r2SCAN+rVV10 gives P63cm GdInO3(10-10) on I-42d MgGeP2(001) a work of separation of 1.27 J/m², a shortest distance across of 1.61 Å and an interface dipole of -1.69 eV. r2SCAN gives SrCeN₂ (No. 166) a formation energy of -1.40 eV per atom. r2SCAN+U+rVV10 predicts that NaTl₃MnCl₆ (No. 167) has an electron mass (in the ab plane) of 0.85 m_e and an electron mass (along c) of 2.2 m_e. r2SCAN gives Sr₃GeO₅ (No. 130) an electron mass (in the ab plane) of 0.42 m_e and an electron mass (along c) of 0.40 m_e. r2SCAN+rVV10 with HSE06 band edges predicts that CuAu(101) on top of HfO₂(110) (polar orthorhombic hafnia type) has an electron barrier of 3.09 eV. r2SCAN predicts that La₂MgGa₃Al₄ (No. 115) has a permittivity at 633 nm (ε1) of -0.82 and a permittivity at 633 nm (ε2) of 23. HSE06 predicts that diffusion of O-site N via O vacancies in β-Ga₂O₃ (No. 12) (+1 charge state) has a migration barrier (along [0 1 0]) of 2.40 eV and a top of the highest hop in which the guest moves of 2.40 eV. r2SCAN gives Y₁₂Zn₆Sn (No. 204) a colour CIELAB (L*) of 81, a colour CIELAB (a*) of 0.00, a colour CIELAB (b*) of 6 and a colour CIELAB (C*) of 6. r2SCAN+rVV10 gives MnNiV2O7 (C2) (remark: not the ground state) a calculated band gap of 0.74 eV. r2SCAN+rVV10 shifted to the HSE06 gap predicts that C₁₀H₈Br₂CdN₂ (No. 50) has an onset of direct absorption at 1 per μm of 3.77 eV, a calculated onset above band gap of 0.44 eV, an onset of direct absorption at 10 per μm of 4.81 eV, a direct absorption at 589 nm of 0.00 per μm and an efficiency of an ideal solar cell 0.5 μm thick by direct absorption of 0.3 %. HSE06 gives HgZn3S2Te2 (P3m1) (remark: doubtful: the gap is so narrow that the bands may be inverted) a hole mass (harmonic mean over directions) of 0.202 m_e. r2SCAN gives AgIrF₇ (No. 62) an energy above hull of 7 meV/atom, a cohesive energy of 3.36 eV/atom, a density of 4.96 g/cm³ and a formation energy with spin-orbit coupling of -1.584 eV/atom. r2SCAN gives ordered Ba₀.₅Ca₀.₅SeO₄ (No. 148) (for T = 300 K) a frequency below which heat is carried (50%) of 50 cm-1 and a frequency below which heat is carried (90%) of 163 cm-1. r2SCAN gives HfMn₂Pd₈ (No. 12) a mean Bader charge (Hf) of 1.87 e, a mean Bader charge (Mn) of 0.88 e and a mean Bader charge (Pd) of -0.45 e. HSE06 predicts that Cs₃(AsF₆)F (No. 127) has a sizes of the largest moments within atomic spheres (As) of 0.21 μB and a sizes of the largest moments within atomic spheres (F) of 0.11 μB. r2SCAN+rVV10 predicts that the (110) surface of zinc-blende BP (F-43m) has a surface ionization energy of 5.71 eV.